DFT results

According to BLYP, YCuNiP2 in I-4m2 has a unit cell volume (Z = 2) of 159.9 Å³.
At the r2SCAN+D3(BJ) level, 1T-vanadium(IV) sulfide shows a cell volume V (3 atoms) of 50.50 Å³ and a volume per atom of 16.83 Å³.
According to r2SCAN, Tm3Rh2Ge2 in Pbcm has a cell volume (28 atoms) of 549.1 Å³ and a volume per atom of 19.61 Å³.
According to PBEsol, Sn4BiAsP in P21/m has a volume of the conventional unit cell (Z = 2) of 360.8 Å³ and a volume per atom of 25.77 Å³.
At the r2SCAN level, ThCdNAs in R-3m shows a unit cell volume (hexagonal axes) of 503.4 Å³ and a number of atoms in the cell of 24.
According to r2SCAN+rVV10, Ba3Ta2S8 in P2/m has a volume of the unit cell of 978.1 Å³ and a number of formula units Z of 3.
According to r2SCAN, LiCd2InTe3Se in Cm has a cell volume V (Z = 2) of 519.8 Å³ and a volume per atom of 32.49 Å³.
At the r2SCAN level, AgVOF4 in P21/c shows a cell volume V of 365.1 Å³ and a number of formula units Z of 4.
According to r2SCAN+rVV10, Zr5C2N3 in I4/mmm has a cell volume V (Z = 2) of 248.1 Å³.
According to PBE, FeCo2Pt in P4/mmm has a unit cell volume of 50.04 Å³, a number of atoms in the cell of 4 and a volume per atom of 12.51 Å³.
According to r2SCAN, RbTe2O6 in C2/m has a unit-cell volume of 1077 Å³ and a number of atoms in the cell of 72.
According to r2SCAN, CaAuC3 in P-3m1 has a cell volume (10 atoms) of 143.7 Å³.
At the LDA level, CdI2-type hafnium(IV) selenide shows a unit cell volume of 70.23 Å³ and a number of atoms in the cell of 3.
At the PBEsol level, Cu11Al in P-62m shows a unit cell volume of 138.4 Å³, a number of atoms in the cell of 12 and a volume per atom of 11.53 Å³.
At the PBEsol level, Cd4S3Te in C2/m shows a volume of the conventional unit cell (16 atoms) of 346.4 Å³ and a volume per atom of 21.65 Å³.
At the r2SCAN level, Li13MgScZr6N14 in P3 shows a volume of the conventional unit cell of 357.0 Å³, a number of formula units Z of 1 and a volume per atom of 10.20 Å³.
At the PBEsol level, HfPdZn4 in P6/mmm shows a unit cell volume of 89.46 Å³, a number of atoms in the cell of 6 and a volume per atom of 14.91 Å³.
According to MACE-MPA-0 (machine-learned potential), Hf3Nb2O10 in I4/mmm has a unit cell volume of 323.8 Å³, a number of formula units Z of 2 and a volume per atom of 10.79 Å³.
According to PBE, HfTiGe2 in Amm2 has a unit cell volume of 141.5 Å³ and a number of formula units Z of 2.
At the PBEsol level, Ga3B3As2N4 in Cm shows a conventional cell volume (24 atoms) of 266.5 Å³.
According to r2SCAN, Hf2Ti3Sn4N3 in R3m has a unit cell volume (hexagonal axes, 36 atoms) of 583.6 Å³ and a volume per atom of 16.21 Å³.
At the r2SCAN level, RbBeSb in Cmce shows a conventional cell volume of 844.1 Å³ and a number of formula units Z of 8.
According to PBE, Fe2PtPdNi4 in Pmmm has a cell volume of 99.25 Å³, a number of formula units Z of 1 and a volume per atom of 12.41 Å³.
According to PBE, L11 NiCu in R-3m has a unit cell volume (hexagonal axes) of 68.01 Å³ and a number of formula units Z of 3.